First-principles data

Calculations on the hafnium zirconium nitride Hf3ZrN4 in R-3m, no. 166 with DFT-r2SCAN yield a logarithmic mean energy of the phonons that couple in r2SCAN of 24.3 meV, a London penetration depth without defects in r2SCAN of 34 nm, a coherence length without defects in r2SCAN of 56 nm, a spread of the superconducting gap over the Fermi surface in r2SCAN of 48 % and a product of λ and the phonons' mean square energy in r2SCAN of 1156 meV².
Calculations on TiHS in P-6m2 with DFT-r2SCAN yield a logarithmic mean energy of the phonons that couple in r2SCAN of 26.6 meV, a London penetration depth without defects in r2SCAN of 50 nm, a coherence length without defects in r2SCAN of 29 nm, a spread of the superconducting gap over the Fermi surface in r2SCAN of 66 % and a product of λ and the phonons' mean square energy in r2SCAN of 1520 meV².
With DFT-r2SCAN, we obtain for Sc5AsSe4 in I4/m, no. 87 a logarithmic mean energy of the phonons that couple in r2SCAN of 17.4 meV, a London penetration depth without defects in r2SCAN of 50 nm, a coherence length without defects in r2SCAN of 284 nm, a spread of the superconducting gap over the Fermi surface in r2SCAN of 55 % and a product of λ and the phonons' mean square energy in r2SCAN of 196 meV².